Computed values

r²SCAN gives the erbium cobalt phosphide ErCo5P3 (#62) a 5d-projected electron count per Er site in the occupied bands of 2.5, a 3d-projected electron count per Co site in the occupied bands of 7.9, a centroid of the occupied Co 3d PDOS (E<sub>F</sub> = 0) of -2.16 eV, a 3p-projected electron count per P site in the occupied bands of 3.7 and a centroid of the occupied P 3p PDOS (E<sub>F</sub> = 0) of -5.33 eV.

r²SCAN+U+rVV10 gives CsBiCuBr6 (P1) a magnitude of the Cu spin magnetic moment with spin-orbit coupling of 0.46 Bohr magnetons and a total spin moment M<sub>spin</sub> with spin–orbit coupling (SOC) of 0.99 μB per formula unit.